Simulation summary

Task: estimate the DFT (PBEsol) result for MoSi2-type Au<sub>2</sub>Al.
Answer: cell volume V 96.85 Å³ and number of atoms in the cell 6

Task: estimate the PET-OMAD-S (machine-learned potential) result for SrLaAl<sub>2</sub>Si<sub>2</sub> (space group P-3m1).
Answer: cell volume 139.2 Å³, number of formula units Z 1 and volume per atom 23.20 Å³

Task: estimate the r2SCAN meta-GGA result for Ag<sub>2</sub>InGaSe<sub>2</sub>Te<sub>2</sub> (space group C2).
Answer: volume of the conventional unit cell 469.3 Å³ and number of formula units Z 2

Q: What does HSE06 hybrid DFT give for Li<sub>13</sub>Mn<sub>4</sub>(PO<sub>4</sub>)<sub>3</sub>P<sub>4</sub> (space group I-42m)?
A: The volume of the unit cell (72 atoms) is 878.4 Å³ and the volume per atom is 12.20 Å³.

Q: What does r2SCAN meta-GGA give for Pd<sub>7</sub>Sb (space group Fm-3m)?
A: The unit cell volume is 496.6 Å³, the number of atoms in the cell is 32 and the volume per atom is 15.52 Å³.

Q: What does optB88-vdW give for Cs<sub>2</sub>Rb<sub>3</sub>KAt<sub>6</sub> (space group Cm)?
A: The unit cell volume (Z = 2) is 1316 Å³.

Q: What does r2SCAN meta-GGA give for MgB (space group R-3m)?
A: The unit cell volume (hexagonal axes, Z = 6) is 151.4 Å³.

Task: estimate the r2SCAN meta-GGA result for YNiPt<sub>3</sub>Cu (space group P-6m2).
Answer: unit cell volume 99.00 Å³ and number of atoms in the cell 6

Q: What does r2SCAN meta-GGA give for Hg<sub>4</sub>Tl<sub>2</sub>In (space group R-3m)?
A: The unit cell volume (hexagonal axes, Z = 3) is 587.4 Å³.

Q: What does SevenNet-0 (machine-learned potential) give for Mo2N (space group Pmmn)?
A: The unit-cell volume (6 atoms) is 73.33 Å³.

Task: estimate the r2SCAN+rVV10 result for Hf2TaTe2 (space group I4/mmm).
Answer: cell volume 238.0 Å³, number of atoms in the cell 10 and volume per atom 23.80 Å³

Task: estimate the HSE06 hybrid DFT result for RaPtBr<sub>6</sub> (space group R-3m).
Answer: volume of the conventional unit cell (hexagonal axes) 817.5 Å³ and number of atoms in the cell 24

Q: What does r2SCAN+D3(BJ) give for Ti<sub>2</sub>SnS<sub>6</sub> (space group P-31m)?
A: The unit cell volume is 184.9 Å³ and the number of atoms in the cell is 9.

Q: What does r2SCAN meta-GGA give for CrMoN<sub>2</sub> (space group P6<sub>3</sub>/mmc)?
A: The unit cell volume (Z = 2) is 76.40 Å³.

Task: estimate the MACE-MPA-0 (machine-learned potential) result for Hf<sub>3</sub>ZrO<sub>8</sub> (space group P1).
Answer: volume of the conventional unit cell 142.8 Å³, number of atoms in the cell 12 and volume per atom 11.90 Å³

Task: estimate the DFT (PBEsol) result for CuSiBiS (space group R3m).
Answer: unit-cell volume (hexagonal axes, 12 atoms) 270.2 Å³ and volume per atom 22.52 Å³

Task: estimate the PET-OMAD-S+D3(BJ) (machine-learned potential) result for HfZrCl<sub>8</sub> (space group P2).
Answer: cell volume V (10 atoms) 255.0 Å³ and volume per atom 25.50 Å³

Task: estimate the DFT (PBE) result for Hf2TiVN4 (space group P2/m).
Answer: cell volume 84.41 Å³, number of formula units Z 1 and volume per atom 10.55 Å³

Q: What does r2SCAN meta-GGA give for cubic Laves phase LuAl<sub>2</sub>?
A: The volume of the conventional unit cell is 457.6 Å³ and the number of formula units Z is 8.

Task: estimate the r2SCAN+rVV10 result for P<sub>2</sub>TeS<sub>8</sub> (space group C2/m).
Answer: unit cell volume 578.8 Å³ and number of atoms in the cell 22

Q: What does MACE-MPA-0 (machine-learned potential) give for CaRh<sub>2</sub>GaGe (space group I4mm)?
A: The cell volume (Z = 2) is 185.8 Å³.

Q: What does DFT (PBEsol) give for Hf4Zr4Mo3WIr4 (space group P-43m)?
A: The unit cell volume (16 atoms) is 276.5 Å³ and the volume per atom is 17.28 Å³.

Task: estimate the DFT (PBE) result for IrPtCoAl<sub>3</sub> (space group P4mm).
Answer: volume of the conventional unit cell 80.46 Å³, number of atoms in the cell 6 and volume per atom 13.41 Å³

Task: estimate the r2SCAN meta-GGA result for ScMnNi<sub>2</sub> (space group Fm-3m).
Answer: cell volume (16 atoms) 224.2 Å³